- orthorhombic MgSeO3 (space group Pnma), O–Se antisite pair, charge: 0: DFT-r2SCAN (remark: ends as another defect, in which an exchanged atom lies far from the site that it was given) E_f (close antisite pair) 4.86 eV
- rhombohedral ScZr4Se8 (space group R-3m), Sc–Zr antisite pair, charge: 0: DFT-r2SCAN E_f (close antisite pair) -0.15 eV
- cubic IrAs3 (space group Im-3), As–Ir antisite pair, charge: 0: DFT-r2SCAN E_f (close antisite pair) 5.48 eV
- orthorhombic CuInO(PO4) (space group Pnma), Cu–In antisite pair, charge: 0: DFT-r2SCAN E_f (close antisite pair) 1.15 eV
- tetragonal LaYCu2O2Te2 (space group P4mm), La–Y antisite pair, charge: 0: DFT-r2SCAN E_f (close antisite pair) -0.23 eV
- Fe3Ge (space group Fm-3m), Fe and Ge on each other's sites, charge: 0: DFT-r2SCAN E_f (close antisite pair) 0.28 eV
- tetragonal In2TeS4 (space group I4/m), In–Te antisite pair, charge: 0: r²SCAN+rVV10 E_f (close antisite pair) 2.10 eV